{"compound": "tetragonal Cu1 Pt2 Zr1", "space_group": "No. 139", "method": "DFT (r2SCAN)", "cell volume (Z = 2) [Å³]": 125.4}
{"compound": "tetragonal Fe1 Ni4", "space_group": "No. 87", "method": "DFT (PBEsol)", "cell volume (Z = 2) [Å³]": 105.5}
{"compound": "rhombohedral In1 Mg2 N1", "space_group": "No. 166", "method": "BEEF-vdW", "cell volume (hexagonal axes) [Å³]": 210.6, "number of formula units Z": 3}
{"compound": "KGeI3", "space_group": "Pm-3m", "method": "DFT (PBEsol)", "cell volume [Å³]": 194.9, "number of atoms in the cell": 5}
{"compound": "monoclinic Ge4 Se1 Sn1 Te4", "space_group": "No. 8", "method": "DFT (PBEsol)", "cell volume [Å³]": 525.0, "number of atoms in the cell": 20}
{"compound": "cubic potassium hexabromoselenate", "method": "DFT (PBE)", "cell volume [Å³]": 1225, "number of formula units Z": 4}
{"compound": "hexagonal Ge1 Pd6 Si2", "space_group": "No. 174", "method": "DFT (PBEsol)", "cell volume (9 atoms) [Å³]": 127.4}
{"compound": "cubic BAs (boron arsenide)", "space_group": "No. 225", "method": "PET-MAD-S 1.6 (machine-learned potential)", "cell volume (8 atoms) [Å³]": 95.78, "volume per atom [Å³]": 11.97}
{"compound": "hexagonal Cs2 Mo3 Se3 Te3 W3", "space_group": "No. 174", "method": "vdW-DF-cx", "cell volume [Å³]": 381.2, "number of formula units Z": 1}
{"compound": "Heusler ZrCu2Al", "space_group": "No. 225", "method": "SevenNet-l3i5 (machine-learned potential)", "cell volume [Å³]": 243.6, "number of formula units Z": 4}
{"compound": "fcc palladium", "method": "WC", "cell volume (4 atoms) [Å³]": 58.85}
{"compound": "monoclinic Ag2 Ba2 Br5 I1", "space_group": "No. 8", "method": "DFT (PBEsol)", "cell volume [Å³]": 672.0, "number of atoms in the cell": 20}